DFT results

Crystal	Space group	Functional	Unit cell volume [Å³]	Number of atoms in the cell
Cu$_2$TeS	P2$_1$, no. 4	GGA-PBEsol	157.4	8